Q: What does HSE06 give for CsMg4PAs2 (P4/mmm) (at 4.5 GPa)?
A: The wavenumber of the lowest-lying optical phonon at the Brillouin zone centre (negative if imaginary) is 65.96 cm-1.

Task: estimate the r2SCAN result for Ta₂W₂Co (I4/mmm, No. 139) (remark: not the ground state).
Answer: wavenumber of the lowest-lying optical phonon at the Brillouin zone centre (negative if imaginary) 101.1 cm-1

Q: What does r2SCAN give for Co₂Sn₂Ge (P3̄m1, No. 164) (in the unit cell of Co₂Al₂Ge)?
A: The wavenumber of the lowest-lying optical phonon at the Brillouin zone centre (negative if imaginary) is 158.0 cm-1.

Task: estimate the r2SCAN result for Sn₂PbSi₅ (P4̄2m, No. 111) (ε_[001] = -1.5%, uniaxial).
Answer: wavenumber of the lowest-lying optical phonon at the Brillouin zone centre (negative if imaginary) 59.30 cm-1

Task: estimate the PBEsol result for Mg₂HgZnTe₄ (P3m1, No. 156).
Answer: wavenumber of the lowest-lying optical phonon at the Brillouin zone centre (negative if imaginary) 20.72 cm-1

Q: What does r2SCAN+D3(BJ) give for Hf₂TiTe₆ (P3̄m1, No. 164)?
A: The wavenumber of the lowest-lying optical phonon at the Brillouin zone centre (negative if imaginary) is 18.39 cm-1.

Task: estimate the PBEsol result for MgCu₄P₂ (P4₂/mnm, No. 136) (ε_biax = -0.8% in the (001) plane).
Answer: wavenumber of the lowest-lying optical phonon at the Brillouin zone centre (negative if imaginary) 84.65 cm-1

Q: What does HSE06 give for ScY₃Ga₂N₆ (P3m1, No. 156) (in the unit cell of ScIn₃Ga₂N₆)?
A: The wavenumber of the lowest-lying optical phonon at the Brillouin zone centre (negative if imaginary) is 32.44 cm-1.

In the lab, Bi2S3 (Pnma) shows a thermal conductivity of 0.8 W/(m K) (undoped bulk), a thermal conductivity of 0.74 W/(m K) (polycrystal, 298 K, approximate, spark plasma sintered, 200-300 nm grains, 96.8% dense) and a thermal conductivity of 2.1 W/(m K).
Q: What does r2SCAN give for bismuth sulfide (Bi₂S₃) (R3̄c, No. 167)?
A: The wavenumber of the lowest-lying optical phonon at the Brillouin zone centre (negative if imaginary) is 38.87 cm-1, the average κL at 300 K is 1.166 W/(m K), the phonon thermal conductivity perpendicular to the c-axis at 300 K is 1.103 W/(m K), the κph ∥ c at 300 K is 1.291 W/(m K) and the average lattice thermal conductivity of the isotopically pure crystal at 300 K is 1.166 W/(m K).

Task: estimate the PET-OMat-S+D3(BJ) (machine-learned potential) result for hafnium trisulfide (HfS₃) (P2₁/m, No. 11) (ε_[100] = +3%, uniaxial).
Answer: wavenumber of the lowest-lying optical phonon at the Brillouin zone centre (negative if imaginary) 59.78 cm-1

Q: What does PBEsol give for Mg3Zn2Se2Te3 (Imm2) (on the lattice of Cd3Zn2Se2Te3)?
A: The wavenumber of the lowest-lying optical phonon at the Brillouin zone centre (negative if imaginary) is 35.33 cm-1.

Task: estimate the r2SCAN result for ScIn₃Se₆ (R3, No. 146) (in the unit cell of ScIn₃S₆).
Answer: wavenumber of the lowest-lying optical phonon at the Brillouin zone centre (negative if imaginary) 49.10 cm-1, one-third of the trace of the high-frequency dielectric tensor 9.560 and directionally averaged long-wavelength refractive index 3.092

Task: estimate the HSE06 result for In₂Ga₄PAs₅ (Pmm2, No. 25) (-3.6% axial strain along [001] at fixed cross-section).
Answer: wavenumber of the lowest-lying optical phonon at the Brillouin zone centre (negative if imaginary) 52.54 cm-1

Task: estimate the PET-OMat-S (machine-learned potential) result for TaAu₂Al (P6₃/mmc, No. 194).
Answer: wavenumber of the lowest-lying optical phonon at the Brillouin zone centre (negative if imaginary) -46.94 cm-1

Task: estimate the EAM (force field) result for CoPt₃ (P4/mmm, No. 123).
Answer: wavenumber of the lowest-lying optical phonon at the Brillouin zone centre (negative if imaginary) 79.01 cm-1

Q: What does PET-OMat-S (machine-learned potential) give for AgCuHgSiTe₄ (I4̄, No. 82)?
A: The wavenumber of the lowest-lying optical phonon at the Brillouin zone centre (negative if imaginary) is 28.61 cm-1.